DFT results

Calculations on cubic zinc arsenide in Pn-3m with PBE+D3 yield a unit cell volume of 201.5 Å³ and a number of formula units Z of 2.